formula  space group  method  result
monoclinic Sn$_2$BaO$_3$  C2  DFT-r2SCAN  electrons per atom (filled shells, Ba 5p) 5.9; band centre from the valence band top (filled shells, Ba 5p) -11.81 eV; electrons per atom (filled shells, Sn 5s) 1.4; band centre from the valence band top (filled shells, Sn 5s) -4.67 eV; electrons per atom (filled shells, Sn 5p) 1.4; band centre from the valence band top (filled shells, Sn 5p) -2.70 eV
trigonal CrZnKCl$_6$  P$\bar{3}$1c  r²SCAN+U+rVV10  effective density of valence states at 300 K 1.1e+21 per cm³; distance to the next valence band of its spin 0.00 eV; distance to the valence top of the other spin 0.19 eV
monoclinic BiSbSe$_4$  C2/m  r²SCAN+rVV10  calculated band gap 0.41 eV
C26H10F2N4S2  P-1  DFT-HSE06  calculated least direct gap 0.93 eV; calculated band gap with spin-orbit coupling 0.89 eV